Simulation summary

| Formula | Space group | Theory | Remark | Result |
|---|---|---|---|---|
| Pd2CuSn | P21/m | PBE | - | unit cell volume 127.9 Å³; number of atoms in the cell 8 |
| NiRh7Pd2 | C2 | PBEsol | - | unit-cell volume 268.8 Å³; number of atoms in the cell 20; volume per atom 13.44 Å³ |
| InGa2AlSe6 | C2/c | PBEsol | - | volume of the unit cell 946.4 Å³; number of formula units Z 4 |
| Na2CdGeSe2Te2 | Fmm2 | r²SCAN | - | unit cell volume (32 atoms) 1039 Å³ |
| MnZn | P4/mmm | MACE-MPA-0 (machine-learned potential) | - | cell volume V (2 atoms) 27.14 Å³ |
| face-centered cubic Rh | - | r²SCAN | - | cell volume V 55.03 Å³; number of atoms in the cell 4 |
| NbTa2W3 | P4/mmm | PET-MAD-S 1.6 (machine-learned potential) | - | unit cell volume 101.4 Å³; number of atoms in the cell 6; volume per atom 16.90 Å³ |
| ordered VSe0.5S0.5 | Imm2 | r²SCAN | - | unit cell volume 114.6 Å³; number of atoms in the cell 8; volume per atom 14.32 Å³ |
| ZrGeO4 | R-3m | MACE-MPA-0 (machine-learned potential) | doubtful: it relaxed to a cell whose proportions differ from the given one's by over 8% | volume of the conventional unit cell (hexagonal axes, 18 atoms) 187.3 Å³ |
| GeBiSb3S7 | P3m1 | rVV10 | - | unit cell volume 297.7 Å³; number of formula units Z 1 |
| YTe | Pm-3m | PBEsol | - | volume of the unit cell (2 atoms) 51.86 Å³; volume per atom 25.93 Å³ |
| CCl3F3Ge | C2/m | r2SCAN+D3(BJ) | - | volume of the unit cell 693.0 Å³; number of atoms in the cell 32 |